Calculated properties

r²SCAN+rVV10 gives C13H10N4 (Cc, No. 9) an electron effective mass of 2.10 m_e.

mBEEF predicts that RhAgNa2Cl6 (R3, No. 146) (remark: doubtful) has an electron effective mass of 4.96 m_e.

r²SCAN predicts that AgCNTe (Pnnm, No. 58) has an electron effective mass of 0.51 m_e.

r²SCAN+rVV10 gives C11H20AuClN4O (P-1, No. 2) an electron effective mass of 1.50 m_e.

r²SCAN+rVV10 predicts that ordered CaAs0.5P0.5 (P-6m2, No. 187) has an electron effective mass of 0.21 m_e.

rev-vdW-DF2 gives TaRb3Se2Po2 (Fmm2, No. 42) an electron effective mass of 0.91 m_e.

PBEsol gives SrBa2As2 (P-3m1) (remark: doubtful: the gap is so narrow that the bands may be inverted) an electron effective mass of 0.37 m_e.

r²SCAN predicts that gold(I) fluoride (I41/amd, No. 141) has an electron effective mass of 1.50 m_e.

PBEsol gives Be2KBO3Br2 (R32, No. 155) an electron effective mass of 0.42 m_e.

r²SCAN gives ordered Mg0.5Hg0.5S (P3m1, No. 156) an electron effective mass of 0.16 m_e.

r²SCAN predicts that lanthanum dioxymonocyanamide (P63/mmc, No. 194) has an electron effective mass of 2.00 m_e.

PBEsol gives PbSnAu2Cu2O4 (C2, No. 5) an electron effective mass of 0.44 m_e.